LiWMoO3(PO4)2 (Cm) by r²SCAN+U => magnetic moment per formula unit 0.00 μB